Calculated properties

1. Lu2TaNbO8 (P2): PBEsol cell volume V (12 atoms) 140.7 Å³
2. NbMo2Co3 (P-6m2): MACE-MPA-0 (machine-learned potential) cell volume V (Z = 1) 81.65 Å³, volume per atom 13.61 Å³
3. tausonite (strontium titanium oxide): PBEsol cell volume V (5 atoms) 59.27 Å³
4. Al1 In1 O5 Zn2 (P6_3/mmc, No. 194): SevenNet-l3i5 (machine-learned potential) cell volume V 213.2 Å³, number of formula units Z 2